compound; symmetry; case; functional; remark; result
tungsten nickel silicide (WNi2Si3); #26; biaxial ε_∥ = -1.5%, (100) plane; SCAN+rVV10; -; density of states within about 0.4 eV of the Fermi level 0.211 states/eV per atom
SrY2Sn9; P4/mmm; Al substituting for Sn (site 1 of 4), 1 in 18; DFT (PBEsol); -; density of states within about 0.4 eV of the Fermi level 0.458 states/eV per atom
Ta-Ti-Co compound TaTiCo2; #123; SL with (m, n) = (1, 1); WC; -; "density of states within about 0.4 eV of the Fermi level 1.256 states/eV per atom; spin polarisation near the Fermi level 4.75 %; largest spin moment on one atom 0.939 μB"
Cu3AsSe4; #42; -; DFT (PBEsol); -; density of states within about 0.4 eV of the Fermi level 0.397 states/eV per atom
Ca3Ir2Si4; C2/m; Ta substituting for Ca (8-fold site), 1 in 9; DFT (PBEsol); -; density of states within about 0.4 eV of the Fermi level 0.427 states/eV per atom
zirconium silicide (ZrSi2); #15; substitutional vanadium on the Zr site, 1 out of 10; optB88-vdW; -; density of states within about 0.4 eV of the Fermi level 0.332 states/eV per atom
Hf-Zr-Bi compound HfZrBi; #107; neutral Zr on the Bi site (Zr_Bi), calculated in a cell of 27 atoms; optB88-vdW; -; density of states within about 0.4 eV of the Fermi level 0.869 states/eV per atom
Zn-In compound Zn2In3; #194; neutral Zn-site vacancy (V_Zn), calculated in a cell of 30 atoms; hybrid DFT (HSE06); -; density of states within about 0.4 eV of the Fermi level 0.347 states/eV per atom
ordered VS0.5Te1.5; #164; -; LDA+SOC; -; "density of states within about 0.4 eV of the Fermi level 0.761 states/eV per atom; largest spin moment on one atom 0.692 μB; largest orbital moment on one atom, in size 0.040 μB"
δ′-Ti2N; I41/amd; Si substituting for Ti, 12.5% Si; TM; -; density of states within about 0.4 eV of the Fermi level 0.509 states/eV per atom
Sc2GeTe; #194; -; DFT (PBEsol); -; density of states within about 0.4 eV of the Fermi level 0.307 states/eV per atom
CoNiSi2; Pmm2; 1 + 1 superlattice; DFT (r2SCAN); -; "density of states within about 0.4 eV of the Fermi level 0.287 states/eV per atom; spin polarisation near the Fermi level -27.45 %; largest spin moment on one atom 0.524 μB"
Fe-Au compound Fe8Au; #71; without spin polarization; DFT (LDA); doubtful: the cells may differ in a second way, such as a distortion that only some of them made, so their differences needn't come from the stated change; density of states within about 0.4 eV of the Fermi level 1.514 states/eV per atom
Zr-Mn-Pt compound ZrMnPt2; #47; biaxial ε_∥ = -0.5%, (001) plane; DFT (PBEsol); not the ground state; "density of states within about 0.4 eV of the Fermi level 0.851 states/eV per atom; largest spin moment on one atom 2.631 μB; energy relative to the unstrained cell 0.587 meV/atom; mean in-plane stress, positive in tension -1.191 GPa"
hafnium zirconium molybdenum nitride (HfZr3Mo4N4); #107; -; DFT (r2SCAN); -; density of states within about 0.4 eV of the Fermi level 0.396 states/eV per atom
Ta-Nb-Mo-Rh compound TaNb2Mo2Rh; #107; at 12 GPa; DFT (LDA); -; density of states within about 0.4 eV of the Fermi level 0.674 states/eV per atom
Au-Cu-Sn compound Au2Cu2Sn; #107; -; r²SCAN+SOC; -; density of states within about 0.4 eV of the Fermi level 0.287 states/eV per atom
strontium palladium indium silicide (SrPd2InSi); #129; -; DFT (PBEsol); -; "density of states within about 0.4 eV of the Fermi level 0.528 states/eV per atom; shear modulus (Hill average) 30.20 GPa; Young's modulus (Hill average) 81.76 GPa; elastic constant C11 129.4 GPa; elastic constant C12 58.89 GPa; elastic constant C13 83.98 GPa"
Mg2YPd; Cmcm; Cu substituting for Pd, 1 in 6; hybrid DFT (HSE06); -; density of states within about 0.4 eV of the Fermi level 0.459 states/eV per atom
lithium tantalum oxide (Li8TaO6); #148; substitutional S on the O site (S_O), x_S = 16.7%; DFT (LDA); -; density of states within about 0.4 eV of the Fermi level 0.300 states/eV per atom
technetium palladium oxide (TcPdO4); #14; biaxial ε_∥ = -1.5%, (001) plane; DFT (r2SCAN); -; "density of states within about 0.4 eV of the Fermi level 0.479 states/eV per atom; energy relative to the unstrained cell 4.679 meV/atom; mean in-plane stress, positive in tension -4.356 GPa"
Cu2NiSiO5; #12; neutral O-site vacancy (V_O) (site 1 of 4), calculated in a cell of 36 atoms; DFT (PBEsol); doubtful: the moment doesn't fit the electron count, so bands are partly filled on this k-mesh; "density of states within about 0.4 eV of the Fermi level 0.359 states/eV per atom; spin polarisation near the Fermi level -9.81 %; net spin moment of the cell 9.761 μB; largest spin moment on one atom 1.552 μB"
CuAu-I-type PtMn; -; biaxial ε_∥ = +2%, (100) plane; HSE03; doubtful: the run may have ended in a false, metastable or unconverged electronic or spin state; density of states within about 0.4 eV of the Fermi level 0.293 states/eV per atom
SrCaCuGe2Si; #69; neutral Ca on the Sr site (Ca_Sr), calculated in a cell of 24 atoms; v2-sregTM; -; density of states within about 0.4 eV of the Fermi level 0.239 states/eV per atom